Calculated properties

V3RhAu [I4mm], Mn substituting for Rh, 1 in 5; r2SCAN (remark: doubtful); substitutional energy 0.67 eV
H5As3O10 [P-1]; r2SCAN+rVV10; elastic constant C24 -10.3 GPa; elastic constant C25 -6.4 GPa; elastic constant C26 -1.8 GPa; elastic constant C34 2.0 GPa; elastic constant C35 -19.4 GPa; elastic constant C36 -4.4 GPa